First-principles data

At the r2SCAN level, AgPdS4 in No. 13 shows an avg. Bader charge (Ag) of 0.52 e, an avg. Bader charge (Pd) of 0.42 e and an avg. Bader charge (S) of -0.23 e. According to r2SCAN, Co4Pd3 in No. 139 has an avg. Bader charge (Co) of 0.20 e and an avg. Bader charge (Pd) of -0.26 e.